First-principles data

crystal	space group	method	vibrationally corrected equilibrium volume at 300 K (machine learning interatomic potential) [Å³ per atom]
Zr5Tl3Sb	P63/mcm	a learned potential, at 300 K with vibrations, on a structure that the potential relaxed and DFT didn't	22.50
Na$_{2}$Mg$_{3}$C$_{6}$Cl$_{8}$	P-3m1, trigonal	a learned potential, at 300 K with vibrations, on a structure that the potential relaxed and DFT didn't	19.05
Zr$_{5}$Ir$_{3}$N	P6$_{3}$/mcm, hexagonal	a learned potential, at 300 K with vibrations, on a structure that the potential relaxed and DFT didn't	17.00
Zr5Hg3N	P63/mcm	a learned potential, at 300 K with vibrations, on a structure that the potential relaxed and DFT didn't	19.06
Na2Mo3As3	P-6m2	a learned potential, at 300 K with vibrations, on a structure that the potential relaxed and DFT didn't	21.08
LaZrP2	R-3m	a learned potential, at 300 K with vibrations, on a structure that the potential relaxed and DFT didn't	22.09
Tb$_{3}$Rh$_{2}$Pd$_{2}$In	P4/mmm, tetragonal	a learned potential, at 300 K with vibrations, on a structure that the potential relaxed and DFT didn't	19.61
YGeB	I4$_{1}$md, tetragonal	a learned potential, at 300 K with vibrations, on a structure that the potential relaxed and DFT didn't	15.69
SrLaTc$_{4}$Si$_{4}$	Cmmm, orthorhombic	a learned potential, at 300 K with vibrations, on a structure that the potential relaxed and DFT didn't	18.24
Cu$_{2}$ZnGa	Pnma, orthorhombic	a learned potential, at 300 K with vibrations, on a structure that the potential relaxed and DFT didn't	13.24